Computed values

At the PET-MAD-S 1.6 (machine-learned potential) level, Sn2Si4GeC (Cmm2) shows a unit cell volume of 329.9 Å³ and a number of formula units Z of 2. At the r2SCAN+U level, Li3Cr5MoF18 (P321) shows a unit cell volume of 314.0 Å³, a number of atoms in the cell of 27 and a volume per atom of 11.63 Å³. According to r2SCAN+U, Cs2Pu3RuO12 (P-1) has a unit cell volume of 324.2 Å³ and a number of formula units Z of 1. At the r2SCAN meta-GGA level, Cu2MgSiTe3S (Cm) shows a unit cell volume (16 atoms) of 402.9 Å³. At the DFT (PBEsol) level, Mn2Ag2AsS6 (C2/m) (remark: not the ground state) shows a unit cell volume (22 atoms) of 419.2 Å³ and a volume per atom of 19.05 Å³. At the r2SCAN meta-GGA level, ZrCuSi2 (P4/nmm) shows a unit cell volume of 123.7 Å³ and a number of atoms in the cell of 8. According to HSE06 hybrid DFT, Mg3YLu3Co2 (Pm) has a unit cell volume of 207.7 Å³ and a number of atoms in the cell of 9. According to SevenNet-0 (machine-learned potential), Ti2SnO6 (P-31m) has a unit cell volume of 99.63 Å³ and a number of atoms in the cell of 9. According to rSCAN, LaAgSb (P63/mmc) has a unit cell volume (Z = 2) of 160.6 Å³. At the rev-vdW-DF2 level, HfBr4 (P2/c) shows a unit cell volume of 322.3 Å³, a number of atoms in the cell of 10 and a volume per atom of 32.23 Å³. According to r2SCAN meta-GGA, Hf3Cu (P4/mmm) has a unit cell volume (4 atoms) of 77.75 Å³. According to r2SCAN meta-GGA, Y2Pd3In5 (Cmc21) has a unit cell volume of 859.6 Å³ and a number of atoms in the cell of 40. At the r2SCAN meta-GGA level, Sr(N3)2 (C2/m) shows a unit cell volume of 409.9 Å³ and a number of atoms in the cell of 28. At the r2SCAN+rVV10 level, KCuGa2Cl8 (P-3) shows a unit cell volume of 292.3 Å³ and a number of atoms in the cell of 12. At the HSE06 hybrid DFT level, ZrPtGeSi (Pmn21) shows a unit cell volume (Z = 2) of 134.4 Å³. According to DFT (PBEsol), SnS (P42/mmc) has a unit cell volume of 102.1 Å³, a number of atoms in the cell of 4 and a volume per atom of 25.52 Å³. At the PET-MAD-S 1.6 (machine-learned potential) level, Rb3K3Te2F2 (Fmmm) shows a unit cell volume (40 atoms) of 1245 Å³ and a volume per atom of 31.11 Å³. According to PET-OMat-S (machine-learned potential), InGaBi2 (P3m1) has a unit cell volume of 148.7 Å³ and a number of formula units Z of 1. According to r2SCAN meta-GGA, Pd3BiAs (Immm) has a unit cell volume of 374.2 Å³ and a number of atoms in the cell of 20. According to r2SCAN meta-GGA, MnAl2Si (P42/mnm) has a unit cell volume (Z = 4) of 241.8 Å³. According to HSE06 hybrid DFT, PtTeSe (P3m1) has a unit cell volume of 70.17 Å³, a number of atoms in the cell of 3 and a volume per atom of 23.39 Å³. According to r2SCAN meta-GGA, L12 TiAl3 (Pm-3m) has a unit cell volume (Z = 1) of 61.81 Å³. At the PW91 level, Si4GeC3 (P-43m) shows a unit cell volume of 103.5 Å³ and a number of atoms in the cell of 8. According to GFN1-xTB (tight binding), InGa2P3 (I-4m2) has a unit cell volume of 281.2 Å³ and a number of atoms in the cell of 12. According to PET-OMAD-S (machine-learned potential), LaSc2Ga3 (P4/mmm) has a unit cell volume (6 atoms) of 121.8 Å³. At the r2SCAN+U level, TlCrPuO6 (P-31c) shows a unit cell volume (Z = 2) of 229.7 Å³ and a volume per atom of 12.76 Å³. According to r2SCAN meta-GGA, ZrWSn2S8 (C2/m) has a unit cell volume (24 atoms) of 565.3 Å³ and a volume per atom of 23.55 Å³. At the SCAN level, In2PAs (Cm) shows a unit cell volume of 644.5 Å³ and a number of formula units Z of 6. At the PET-OMAD-S (machine-learned potential) level, Cs2MgBr4 (I4/mmm) shows a unit cell volume (14 atoms) of 498.7 Å³ and a volume per atom of 35.62 Å³. At the DFT-LDA level, Rb2Na2SeTe (P4mm) shows a unit cell volume (6 atoms) of 189.5 Å³. At the r2SCAN meta-GGA level, Bi (P4/nmm) (remark: doubtful) shows a unit cell volume (2 atoms) of 68.93 Å³ and a volume per atom of 34.46 Å³. According to DFT-LDA, zinc blende AlSb has a unit cell volume of 227.0 Å³ and a number of formula units Z of 4.